## orthorhombic HgCu2SiSe2S2 (Fmm2)
GAM results
cell volume V: 730.5 Å³
number of atoms in the cell: 32

## trigonal Sn2Ge5Si (P3m1)
PBEsol results
cell volume V: 202.2 Å³
number of atoms in the cell: 8

## cubic Tl2B12H12 (Fm-3)
r²SCAN+rVV10 results
cell volume V (104 atoms): 1181 Å³
volume per atom: 11.36 Å³

## tetragonal ZrSc2BaO6 (I-42m)
rigid-ion Morse (force field) results
cell volume V (Z = 2): 260.1 Å³

## rhombohedral ZrBr (R-3m)
r²SCAN+rVV10 results
cell volume V (hexagonal axes): 301.1 Å³
number of formula units Z: 6

## cubic ZnMn3K4F12 (Im-3m)
PBE+U results
cell volume V (40 atoms): 604.8 Å³

## Na4Li2GeSbS2 (I4/mmm)
vdW-DF3-opt2 results
cell volume V: 412.4 Å³
number of atoms in the cell: 20

## tetragonal V4SrO9 (P4/n)
r²SCAN results
cell volume V: 371.3 Å³
number of atoms in the cell: 28
volume per atom: 13.26 Å³

## tetragonal In16Fe3La4 (P4/mmm)
r²SCAN results
cell volume V (23 atoms): 566.9 Å³

## PtSiO3 (C2/m)
SCAN+rVV10 results
cell volume V (Z = 4): 238.4 Å³

## trigonal Zn2Pb2S3Te (P3m1)
r²SCAN results
cell volume V: 226.8 Å³
number of formula units Z: 1

## trigonal Ti2Zr3VN6 (P-3m1)
HSE06 results
cell volume V (Z = 1): 125.5 Å³